Calculated properties

| Compound | Symmetry | Method | Result |
|---|---|---|---|
| NaHg2GaS4 | I-42m | DFT (LDA) | volume of the conventional unit cell 375.0 Å³; number of atoms in the cell 16 |
| Mg2Pt3Pd8 | P-1 | EAM (force field) | volume of the conventional unit cell 200.8 Å³; number of atoms in the cell 13; volume per atom 15.45 Å³ |
| Zr3Zn | Pmmm | HISS | volume of the conventional unit cell 83.96 Å³; number of formula units Z 1; volume per atom 20.99 Å³ |
| YPdAuIn | F-43m | SevenNet-0 (machine-learned potential) | volume of the conventional unit cell (16 atoms) 330.5 Å³; volume per atom 20.66 Å³ |
| Heusler LiAg2Sn | Fm-3m | PET-OMAD-S (machine-learned potential) | volume of the conventional unit cell 280.3 Å³; number of atoms in the cell 16; volume per atom 17.52 Å³ |
| LuNiAl | P-62m | DFT-r2SCAN | volume of the conventional unit cell 152.9 Å³; number of atoms in the cell 9 |
| MgRhB | P6222 | DFT-r2SCAN | volume of the conventional unit cell 223.4 Å³; number of formula units Z 6 |
| SnPbS2 | R-3m | MACE-MPA-0 (machine-learned potential) | volume of the conventional unit cell (hexagonal axes) 314.1 Å³; number of formula units Z 3; volume per atom 26.18 Å³ |
| Nd4ZnSe3 | I4/mmm | DFT-r2SCAN | volume of the conventional unit cell 431.0 Å³; number of formula units Z 2; volume per atom 26.94 Å³ |
| SrIn2Pb4 | P-1 | DFT-r2SCAN | volume of the conventional unit cell (7 atoms) 214.5 Å³ |
| thiourea (CH4N2S) | Pnma | HSE06+D3 | volume of the conventional unit cell (32 atoms) 345.9 Å³ |
| KCu4O3 | P4/mmm | DFT-PBEsol | volume of the conventional unit cell (8 atoms) 106.3 Å³ |